Calculated properties

r²SCAN+rVV10 run on Fm-3m TaN (100) on a C2/c LuNbO₄ (110) substrate finished: shortest interatomic distance across the interface = 2.09 angstrom, interface dipole (ID) = 0.822 eV
r²SCAN+rVV10 run on Cmcm HfSi₂ (010) on a P4₂/nmc HfO₂ (101) substrate, lattice match 4 finished: shortest interatomic distance across the interface = 1.98 angstrom, interface dipole (ID) = 0.127 eV
r²SCAN+rVV10 run on Fm-3m ThP(100) on Pnnm OsAs2(010) finished: shortest interatomic distance across the interface = 2.88 angstrom, interface dipole (ID) = -2.01 eV
r²SCAN+rVV10 run on Im-3m Cr(110) on I-42d CdSiAs2(101) finished: shortest interatomic distance across the interface = 2.43 angstrom, interface dipole (ID) = 0.21 eV